Simulation summary

crystal; symmetry; theory; remark; formation energy per atom [eV per atom]
ZrTi4; I4/m; r2SCAN; -; 0.1
SnGe2Te3; Immm; r2SCAN+rVV10; -; -0.1
TlSmGeS4; P2_1/m; r2SCAN+rVV10; -; -1.2
CaLaPd4Ga2; P-6m2; PET-OMAD-S (machine-learned potential); -; -0.8
Sr2Rh3Pt; R-3m; r2SCAN; -; -0.5
Ir2GaB2; I4/mmm; r2SCAN; -; -0.3
ZrTi3Nb2Sb2; I4mm; WC; doubtful: it includes the strain energy of another functional's geometry; -0.4
Pd3TeS5; Cm; HSE06+D3(BJ); -; -0.3
Mg5Ir6Sn; Cmmm; r2SCAN; -; -0.4
NbW2Pt3; P4/mmm; HSE06; doubtful: it includes the strain energy of another functional's geometry; -0.4
HfGe2N4; Pnma; r2SCAN; -; -0.7
Zn3Mn2FeSn6N12; I-4; r2SCAN; -; -0.1
YMn7O12; Im-3; r2SCAN+U; -; -2.2
RbInOSe; Pmc2_1; r2SCAN+rVV10; -; -1.4
BaCo2(AsO4)2; R-3; r2SCAN+U; -; -1.9
VNiRu2; P4/mmm; r2SCAN; -; -0.2